Np₂H₂I₃Cl (#156)
functional: r2SCAN+rVV10
electron effective mass: 2.00 mₑ

PbCd₃S₄ (#6), +1.5% biaxial strain in the (001) plane
functional: HSE
electron effective mass: 0.29 mₑ

HgCrO4 (P21/c)
functional: r²SCAN
electron effective mass: 3.00 mₑ

LaInS₂ (#166)
functional: r²SCAN
electron effective mass: 1.72 mₑ